PbSi9 [I-4, No. 82], [110]–[001] shear strain: +1.8%; PET-OMAD-S (machine-learned potential); energy relative to the unstrained cell 1.192 meV/atom; shear stress 0.999 GPa